compound & space group & case & method & density of states within about 0.2 eV of the Fermi level [states/eV per atom] & mean Fermi velocity [10⁵ m/s] \\
\hline
rhombohedral VSiC2 & R3m & in the unit cell of MoSiC2 & hybrid DFT (HSE06) & 0.344 & 3.358 \\
ScRhCuAl & F-43m & - & OFR2 & 0.541 & 5.389 \\